SevenNet-0 (machine-learned potential) run on Sb2ZrO5 (Cmc21) (remark: without LO-TO splitting) finished: top optical phonon = 737 cm-1
r2SCAN run on tetragonal AsCuO4 (I-4) (remark: without LO-TO splitting) finished: top optical phonon = 814 cm-1
PET-MAD-S 1.6 (machine-learned potential) run on rhombohedral AlSc2Se (R3m) (remark: without LO-TO splitting) finished: top optical phonon = 315 cm-1
r2SCAN run on monoclinic Ag2Ca2IrO6 (C2/m) (remark: without LO-TO splitting) finished: top optical phonon = 683 cm-1
r2SCAN run on Na2LiTlI4 (Cmmm), +1% biaxial strain in the (010) plane (remark: without LO-TO splitting) finished: top optical phonon = 183 cm-1
PBEsol run on orthorhombic Pt5Ti (Cmmm) (remark: without LO-TO splitting) finished: top optical phonon = 235 cm-1
PBEsol run on trigonal O6P2Ra (P-31m) (remark: without LO-TO splitting) finished: top optical phonon = 888 cm-1
PET-OMat-S (machine-learned potential) run on LiYPdSi (F-43m) (remark: without LO-TO splitting) finished: top optical phonon = 348 cm-1
r2SCAN run on ZnO (P63mc) (remark: without LO-TO splitting) finished: top optical phonon = 559 cm-1
Stillinger-Weber (force field) run on rhombohedral ordered Cd0.25Hg0.75Te (R3m), 0.5 GPa (remark: without LO-TO splitting) finished: top optical phonon = 200 cm-1
PET-OMat-S (machine-learned potential) run on trigonal Al6As7BiIn2 (P3m1) (remark: without LO-TO splitting) finished: top optical phonon = 359 cm-1
PBEsol run on monoclinic GaLiY (C2/m) (remark: without LO-TO splitting) finished: top optical phonon = 394 cm-1